Simulation summary

At the r2SCAN+SOC level, SnGeSi6 in Pm, #6 shows a conventional cell volume of 176.2 Å³ and a number of formula units Z of 1.
According to EAM (force field), Ni2PtFe3 in Cmmm, #65 has a unit cell volume of 138.5 Å³, a number of atoms in the cell of 12 and a volume per atom of 11.54 Å³.
At the M06-SX level, Al2GaIn3N6 in P3m1, #156 shows a conventional cell volume of 155.1 Å³ and a number of formula units Z of 1.
At the SevenNet-0 (machine-learned potential) level, SnSi2O6 in C222, #21 shows a unit cell volume (Z = 2) of 297.9 Å³.
At the PET-OMat-S (machine-learned potential) level, SiGe in R3m shows a volume of the unit cell (hexagonal axes) of 527.5 Å³ and a number of atoms in the cell of 24.
At the optB88-vdW level, CuInSn6 in R-3 shows a unit cell volume (hexagonal axes) of 642.4 Å³, a number of formula units Z of 3 and a volume per atom of 26.76 Å³.
At the r2SCAN+D3(BJ) level, As2Sb2S3Se3 in R3m, #160 shows a volume of the unit cell (hexagonal axes) of 706.7 Å³ and a number of formula units Z of 3.
At the r2SCAN+rVV10 level, CoAlO4H2 in Pmn21, #31 shows a unit cell volume of 125.8 Å³ and a number of formula units Z of 2.
According to r2SCAN, IrRh5Se8 in P2/m, #10 has a volume of the conventional unit cell (42 atoms) of 782.5 Å³.
At the r2SCAN+U+rVV10 level, KFeBr3 in Pnma shows a volume of the unit cell of 544.6 Å³ and a number of atoms in the cell of 20.
According to r2SCAN, Mo2Y5O12 in C2/m, #12 has a unit cell volume (38 atoms) of 500.1 Å³.
According to r2SCAN, SiTe3 in P4/mmm, #123 has a unit cell volume (4 atoms) of 116.3 Å³.
According to PBEsol, inverse perovskite InLa3O has a unit cell volume (Z = 1) of 125.7 Å³.
According to r2SCAN+rVV10, LaB9 in P-3m1, #164 has a cell volume V (Z = 2) of 214.2 Å³.
According to SevenNet-l3i5 (machine-learned potential), Al2Ba2O5 in C2/m, #12 has a unit-cell volume of 262.0 Å³ and a number of formula units Z of 2.
At the rev-vdW-DF2 level, PdMo in Pmma, #51 shows a conventional cell volume (4 atoms) of 60.63 Å³.
According to r2SCAN0, YP3O9 in Cc has a conventional cell volume (Z = 12) of 2292 Å³.
At the r2SCAN level, TaWNb8 in P-1 shows a conventional cell volume of 177.8 Å³, a number of formula units Z of 1 and a volume per atom of 17.78 Å³.
At the MS2 level, Ce3Pd3Bi4 in I-43d shows a cell volume V (Z = 4) of 968.8 Å³.
According to r2SCAN, zinc hexafluorostannate in R-3, #148 has a cell volume V (hexagonal axes) of 318.5 Å³, a number of atoms in the cell of 24 and a volume per atom of 13.27 Å³.
At the r2SCAN+U+rVV10 level, Mo2TlO2Cl7 in Pmmn, #59 shows a cell volume V (24 atoms) of 578.2 Å³.
According to r2SCAN, Zn3BeO4 in I-42m, #121 has a conventional cell volume (16 atoms) of 164.9 Å³.
At the r2SCAN+rVV10 level, AlKSiS4 in I222, #23 shows a unit cell volume (14 atoms) of 351.4 Å³ and a volume per atom of 25.10 Å³.
According to LDA, InAlScYN4 in Cm, #8 has a cell volume V of 181.6 Å³ and a number of atoms in the cell of 16.
According to PBE, ZrHf3O8 in I-42m, #121 has a volume of the conventional unit cell of 274.4 Å³, a number of formula units Z of 2 and a volume per atom of 11.44 Å³.
At the r2SCAN level, In2Mg6N in Fm-3m, #225 shows a unit cell volume of 689.7 Å³ and a number of atoms in the cell of 36.
At the PBEsol level, Rb2CdSnCl6 in R-3 shows a cell volume (hexagonal axes) of 888.4 Å³ and a number of formula units Z of 3.
According to PBE, FeSi-type RuSi in P213 has a unit cell volume of 106.5 Å³ and a number of atoms in the cell of 8.
At the r2SCAN level, AgBaSi in P213, #198 shows a cell volume V of 329.2 Å³, a number of atoms in the cell of 12 and a volume per atom of 27.43 Å³.
According to r2SCAN+rVV10, ZnBaSbF in P4/nmm, #129 has a cell volume (8 atoms) of 189.6 Å³.
According to r2SCAN, B-type holmium oxide has a cell volume V of 402.3 Å³ and a number of atoms in the cell of 30.
At the r2SCAN+rVV10 level, AuRbBr3Cl in C2, #5 shows a unit cell volume of 748.1 Å³ and a number of atoms in the cell of 24.